hafnium triselenide (001) [P21/m]/strontium metatantalate (100) [Pnma] interface by r2SCAN+rVV10 with HSE06 band edges → VBO (HfSe3 relative to SrTa2O6) 2.08 eV, CBO (HfSe3 relative to SrTa2O6) -1.89 eV
ZrTaGaC (space group #187) by r²SCAN → unscreened intraband plasma energy 3.37 eV, lowest of the three principal unscreened plasma energies 2.74 eV, ħω of the lowest plasmon 18.86 eV, absorptance averaged over the solar spectrum in the opaque limit 46 %, visible light transmission (VLT) through a 10 nm film 25 %, energy width ΔE of the hyperbolic window 0.00 eV
W2O3(PO4)2 (space group #62) by r²SCAN → highest polar longitudinal optical phonon frequency 1253 cm⁻¹
RuTiCN (space group #38) by GGA-PBEsol (remark: without LO-TO splitting) → ω_max(Γ) 672 cm⁻¹
Pd5Zn (space group P-62m), (10-10) surface, 8.2 Å film by HSE06 → calculated energy gap 0.00 eV
Ba2Ag3Sb5 (space group #15) by r2SCAN+rVV10 → Fermi-level density of states g(E_F) in the presence of SOC 0.38 per eV per atom
Ba2Ca3Al5Sn (space group #187) by r²SCAN → compression modulus 39 GPa
W3Ni2 (space group #12) by r²SCAN → Debye temperature Θ_D from the average sound velocity 368.6 K